DFT results

[r2SCAN] intermetallic MoGaAl₄ [Cmc2₁]: electrons per atom (filled shells, Mo 4d) = 5.7, band centre from the Fermi level (filled shells, Mo 4d) = -2.16 eV, electrons per atom (filled shells, Ga 4s) = 1.0, band centre from the Fermi level (filled shells, Ga 4s) = -6.82 eV, electrons per atom (filled shells, Ga 4p) = 2.2, band centre from the Fermi level (filled shells, Ga 4p) = -4.06 eV
[r2SCAN+U] Mn2FeReO6 [P21/c]: electrons per atom (filled shells, Mn 3d) = 5.2, band centre from the valence band top (filled shells, Mn 3d) = -3.59 eV, electrons per atom (filled shells, Fe 3d) = 6.1, band centre from the valence band top (filled shells, Fe 3d) = -4.18 eV, electrons per atom (filled shells, Re 5d) = 4.1, band centre from the valence band top (filled shells, Re 5d) = -5.94 eV
[r2SCAN] RhTe (rhodium telluride) [P2₁/c]: electrons per atom (filled shells, Rh 4d) = 8.3, band centre from the Fermi level (filled shells, Rh 4d) = -2.77 eV, electrons per atom (filled shells, Te 5s) = 1.8, band centre from the Fermi level (filled shells, Te 5s) = -12.50 eV, electrons per atom (filled shells, Te 5p) = 4.0, band centre from the Fermi level (filled shells, Te 5p) = -4.54 eV
[r2SCAN] LaCo3Ge2 [P63/mmc]: electrons per atom (filled shells, La 5d) = 2.3, band centre from the Fermi level (filled shells, La 5d) = -2.54 eV, electrons per atom (filled shells, La 4f) = 0.2, band centre from the Fermi level (filled shells, La 4f) = -1.72 eV, electrons per atom (filled shells, Co 3d) = 7.8, band centre from the Fermi level (filled shells, Co 3d) = -2.68 eV
[r2SCAN] intermetallic Sc₂NiIr [P4/mmm]: electrons per atom (filled shells, Sc 3d) = 1.9, band centre from the Fermi level (filled shells, Sc 3d) = -2.63 eV, electrons per atom (filled shells, Ni 3d) = 8.9, band centre from the Fermi level (filled shells, Ni 3d) = -2.06 eV, electrons per atom (filled shells, Ir 5d) = 8.1, band centre from the Fermi level (filled shells, Ir 5d) = -3.16 eV
[r2SCAN+rVV10] Sc₂Cs₂Sb₂S [I4/mmm]: electrons per atom (filled shells, Cs 5p) = 6.0, band centre from the Fermi level (filled shells, Cs 5p) = -9.75 eV, electrons per atom (filled shells, Sc 3d) = 1.7, band centre from the Fermi level (filled shells, Sc 3d) = -2.68 eV, electrons per atom (filled shells, Sb 5s) = 1.7, band centre from the Fermi level (filled shells, Sb 5s) = -8.49 eV
[r2SCAN] Ti2CoIr2CuGa2 [P-4m2]: electrons per atom (filled shells, Ti 3d) = 2.9, band centre from the Fermi level (filled shells, Ti 3d) = -2.65 eV, electrons per atom (filled shells, Co 3d) = 7.8, band centre from the Fermi level (filled shells, Co 3d) = -2.40 eV, electrons per atom (filled shells, Ir 5d) = 8.0, band centre from the Fermi level (filled shells, Ir 5d) = -3.41 eV
[r2SCAN] Cu₂ZrSi (copper zirconium silicide) [Cmcm]: electrons per atom (filled shells, Cu 3d) = 9.7, band centre from the Fermi level (filled shells, Cu 3d) = -3.81 eV, electrons per atom (filled shells, Zr 4d) = 3.2, band centre from the Fermi level (filled shells, Zr 4d) = -2.67 eV, electrons per atom (filled shells, Si 3p) = 3.4, band centre from the Fermi level (filled shells, Si 3p) = -3.82 eV
[r2SCAN+rVV10] Na₂Ga₃Sb₃ (sodium gallium antimonide) [Pnma]: electrons per atom (filled shells, Ga 4s) = 1.2, band centre from the valence band top (filled shells, Ga 4s) = -6.71 eV, electrons per atom (filled shells, Ga 4p) = 2.1, electrons per atom (filled shells, Sb 5s) = 1.5, band centre from the valence band top (filled shells, Sb 5s) = -9.19 eV, electrons per atom (filled shells, Sb 5p) = 3.6
[r2SCAN] Ag3RuCl2F6 [C2/m]: electrons per atom (filled shells, F 2p) = 5.5, band centre from the valence band top (filled shells, F 2p) = -4.87 eV
[r2SCAN] Ra₂As₆O₁₁ [P1]: electrons per atom (filled shells, As 4s) = 1.3, band centre from the valence band top (filled shells, As 4s) = -7.01 eV, electrons per atom (filled shells, As 4p) = 1.8, band centre from the valence band top (filled shells, As 4p) = -3.85 eV, electrons per atom (filled shells, O 2p) = 5.0, band centre from the valence band top (filled shells, O 2p) = -3.05 eV
[r2SCAN] intermetallic TiTaFeRu [P4mm]: electrons per atom (filled shells, Ti 3d) = 2.8, band centre from the Fermi level (filled shells, Ti 3d) = -2.39 eV, electrons per atom (filled shells, Ta 5d) = 3.9, band centre from the Fermi level (filled shells, Ta 5d) = -3.18 eV, electrons per atom (filled shells, Fe 3d) = 6.9, band centre from the Fermi level (filled shells, Fe 3d) = -2.17 eV